{"formula": "Ca3LaCr2Ti2O12", "sg": "P1", "xc": "DFT-r2SCAN", "conventional cell volume [Å³]": 222.8, "number of formula units Z": 1, "volume per atom [Å³]": 11.14}
{"formula": "BaSrZnS3", "sg": "Pnma", "xc": "DFT-HSE06", "conventional cell volume [Å³]": 608.9, "number of atoms in the cell": 24}
{"formula": "HfSnS2Se2", "sg": "P3m1", "xc": "optB88-vdW", "conventional cell volume [Å³]": 148.8, "number of atoms in the cell": 6, "volume per atom [Å³]": 24.79}
{"formula": "L21 TmAg2In", "xc": "DFT-r2SCAN", "conventional cell volume [Å³]": 325.9, "number of formula units Z": 4, "volume per atom [Å³]": 20.37}
{"formula": "Sr2CoWO6", "sg": "Fm-3m", "xc": "DFT-PBEsol", "conventional cell volume (Z = 4) [Å³]": 485.7}
{"formula": "Cm2Ta2O7Cl2", "sg": "C2/m", "xc": "DFT-r2SCAN", "conventional cell volume [Å³]": 379.3, "number of atoms in the cell": 26}
{"formula": "HfSnO4", "sg": "I-4m2", "xc": "DFT-r2SCAN", "conventional cell volume (12 atoms) [Å³]": 166.7}
{"formula": "SrZrSe3", "sg": "Pnma", "xc": "DFT-HSE06", "conventional cell volume [Å³]": 521.8, "number of formula units Z": 4}
{"formula": "Li8Ba2Bi3Sb", "sg": "Pm", "xc": "PET-OMAD-S+D3(BJ) (machine-learned potential)", "conventional cell volume (Z = 1) [Å³]": 325.1, "volume per atom [Å³]": 23.22}
{"formula": "Ca8Hg6AlCd", "sg": "Cmmm", "xc": "SevenNet-l3i5 (machine-learned potential)", "conventional cell volume [Å³]": 877.2, "number of atoms in the cell": 32}
{"formula": "ZnSiO3", "sg": "Imm2", "xc": "SevenNet-0 (machine-learned potential)", "conventional cell volume (Z = 4) [Å³]": 179.5}
{"formula": "ordered GaP0.4As0.2Sb0.4", "sg": "I-4m2", "xc": "DFT-HSE06", "conventional cell volume (20 atoms) [Å³]": 482.1}
{"formula": "CaSiN2", "sg": "I-42d", "xc": "DFT-r2SCAN", "conventional cell volume [Å³]": 191.7, "number of atoms in the cell": 16}
{"formula": "ThCr2Si2-type LaCo2Si2", "xc": "DFT-PBE", "conventional cell volume (Z = 2) [Å³]": 162.1}
{"formula": "MgGa2SiO6", "sg": "I4/m", "xc": "DFT-r2SCAN", "conventional cell volume (Z = 2) [Å³]": 190.4, "volume per atom [Å³]": 9.521}
{"formula": "Ni3Ga4", "sg": "Ia-3d", "xc": "DFT-r2SCAN", "conventional cell volume [Å³]": 1458, "number of formula units Z": 16}
{"formula": "TiVGaC", "sg": "Pnma", "xc": "DFT-r2SCAN", "conventional cell volume [Å³]": 201.4, "number of atoms in the cell": 16}
{"formula": "ZrCuSi", "sg": "P63/mmc", "xc": "DFT-PBE", "conventional cell volume [Å³]": 95.70, "number of atoms in the cell": 6}
{"formula": "ordered CuGaSe0.5S1.5", "sg": "C2", "xc": "r²SCAN+rVV10", "conventional cell volume (16 atoms) [Å³]": 305.8}
{"formula": "CoRu2Zn", "sg": "P-6m2", "xc": "DFT-r2SCAN", "conventional cell volume [Å³]": 51.72, "number of formula units Z": 1}
{"formula": "TaTiSb", "sg": "P4/nmm", "xc": "PET-MAD-S 1.6 (machine-learned potential)", "conventional cell volume (Z = 2) [Å³]": 111.8}
{"formula": "In2GaAlN4", "sg": "Cm", "xc": "GFN1-xTB (tight binding)", "conventional cell volume [Å³]": 236.7, "number of formula units Z": 2}
{"formula": "Ni4AgPdSn8", "sg": "C2/m", "xc": "DFT-PBEsol", "conventional cell volume (Z = 2) [Å³]": 534.7}
{"formula": "CsTiI3", "sg": "P63/mmc", "xc": "r²SCAN+rVV10", "conventional cell volume [Å³]": 388.3, "number of formula units Z": 2}